[r2SCAN] intermetallic TiRhPtCu [F-43m]: unit cell volume = 222.2 Å³, number of formula units Z = 4, volume per atom = 13.89 Å³
[rVV10] 3R-molybdenum diselenide: cell volume (hexagonal axes, Z = 3) = 191.6 Å³
[r2SCAN] ordered Ga0.5Al1.5O3 [R-3]: cell volume V (hexagonal axes, 60 atoms) = 526.8 Å³
[SCAN+rVV10] LaFCl2 [R3m]: unit-cell volume (hexagonal axes, Z = 3) = 284.3 Å³
[PBEsol] intermetallic SrMg6In2 [P4/mmm]: unit cell volume (9 atoms) = 228.3 Å³, volume per atom = 25.37 Å³
[r2SCAN] hafnium rhodium arsenide (Hf3Rh4As4) [Pm]: cell volume = 189.5 Å³, number of atoms in the cell = 11
[B3LYP] YTe3 [Cmcm] (remark: it relaxed far from the starting structure): unit cell volume = 654.4 Å³, number of formula units Z = 4
[r2SCAN] lithium sodium aluminum selenide (LiNaAl2Se4) [Amm2]: unit cell volume (16 atoms) = 397.1 Å³
[PET-MAD-S 1.6 (machine-learned potential)] HfGeSi4N8 [I-4]: volume of the unit cell = 299.2 Å³, number of atoms in the cell = 28
[PBE+D3(BJ)] molybdenum rhenium sulfide (MoReS4) [C2/m]: cell volume V = 408.5 Å³, number of formula units Z = 4
[HSE06] Li2RuZnC6N6 [Fm-3m]: unit-cell volume = 1187 Å³, number of formula units Z = 4
[MACE-MPA-0 (machine-learned potential)] AlB2-type magnesium diboride [P6/mmm]: volume of the conventional unit cell = 28.38 Å³, number of formula units Z = 1